DFT results

Task: estimate the DFT (PBEsol) result for the (100) surface of Mg2V3O8 (space group C2/m) (9.8 Å film).
Answer: specific surface energy 1.1 J/m^2

Task: estimate the DFT (r2SCAN) result for Bi1 Ca1 O6 Sr1 Y1(1 -1 0) (space group P-1, #2).
Answer: specific surface energy 1.2 J/m^2

Task: estimate the DFT (r2SCAN) result for defect chalcopyrite zinc gallium selenide(1 0 0) (space group I-4, #82) (a half-occupied layer of Se termination above ZnGa2).
Answer: specific surface energy 0.5 J/m^2

Task: estimate the DFT (r2SCAN) result for wurtzite beryllium telluride(11-20) (BeTe termination above BeTe).
Answer: specific surface energy 0.4 J/m^2

Q: What does r2SCAN+U give for alpha-tungsten(VI) oxide(1 1 0) (space group P4/ncc, #130) (remark: perhaps lowered by a distortion)?
A: The specific surface energy is 0.7 J/m^2.

Task: estimate the DFT (r2SCAN) result for Au1 Pt2 Te3(0001) (space group P-3m1, #164) (d_slab = 5.1 Å).
Answer: specific surface energy 0.2 J/m^2

Q: What does r2SCAN+rVV10 give for lutetium pyrosilicate(2 0 -1) (space group C2/m, #12)?
A: The specific surface energy is 1.5 J/m^2.

Q: What does r2SCAN+rVV10 give for skutterudite rhodium triarsenide(3 0 1)?
A: The specific surface energy is 1.5 J/m^2.

Task: estimate the DFT (r2SCAN) result for Sc4 Se1 Te1(0 0 1) (space group P2_1/m, #11) (Te termination above Sc).
Answer: specific surface energy 0.9 J/m^2

Task: estimate the EAM (force field) result for iron(0001) (space group R-3m, #166) (d_slab = 7.7 Å).
Answer: specific surface energy 1.4 J/m^2
In the lab, Fe (Im-3m) shows a mean surface energy of 2.17 J/m².

Q: What does DFT (r2SCAN) give for Al5 Cd1 O8(3 1 1) (space group F-43m, #216) (remark: perhaps lowered by a distortion)?
A: The specific surface energy is 0.1 J/m^2.

Task: estimate the DFT (r2SCAN) result for the (10-11) surface of CaGa2Sb2 (space group R-3m).
Answer: specific surface energy 0.7 J/m^2

Task: estimate the DFT (r2SCAN) result for Co4 Fe4 Ga2 Ti1 Zn1(1 0 0) (space group I-4m2, #119).
Answer: specific surface energy 2.0 J/m^2

Q: What does DFT (r2SCAN) give for Al1 Ni1 Tm4(1 1 1) (space group F-43m, #216) (spin polarisation off)?
A: The specific surface energy is 1.3 J/m^2.

Q: What does DFT (PBEsol) give for Au2 In6 Sn1(10-10) (space group P-3m1, #164) (d_slab = 8.0 Å)?
A: The specific surface energy is 0.7 J/m^2.

Task: estimate the DFT (r2SCAN) result for C3 Hf2 Ta2(0 0 1) (space group C2/m, #12) (Ta termination above C).
Answer: specific surface energy 2.5 J/m^2

Q: What does AM05 give for the (010) surface of Ca2AgCu2 (space group C2/c) (11.1 Å film) (remark: doubtful: it includes the strain energy of another functional's geometry)?
A: The specific surface energy is 1.0 J/m^2.

Task: estimate the DFT (PBEsol) result for Au4 Hf1 V1(1 0 1) (space group P4/mmm, #123) (d_slab = 12.8 Å).
Answer: specific surface energy 1.9 J/m^2

Q: What does DFT (r2SCAN) give for Al1 Fe1 Sc1(2 1 1) (space group Amm2, #38)?
A: The specific surface energy is 1.8 J/m^2.

Task: estimate the DFT (PBEsol) result for Li1 P1 Sr1(11-20) (space group P6_3/mmc, #194) (d_slab = 4.3 Å).
Answer: specific surface energy 0.8 J/m^2

Q: What does DFT (r2SCAN) give for antiperovskite La3InN(1 1 0) (space group Pm-3m, #221)?
A: The specific surface energy is 1.0 J/m^2.

Q: What does DFT (r2SCAN) give for the (211) surface of Zr4PtGa (space group I422)?
A: The specific surface energy is 1.7 J/m^2.

Q: What does DFT (r2SCAN) give for Al2 S4 Sn1(0 1 0) (space group Cccm, #66) (a half-occupied layer of Sn termination above S)?
A: The specific surface energy is 0.1 J/m^2.

Task: estimate the r2SCAN+rVV10 result for the (1 1 1) surface plane of potassium tetrabromoplatinate(II) (space group P4/mmm, #123) (Br termination above K2PtBr2).
Answer: specific surface energy 0.2 J/m^2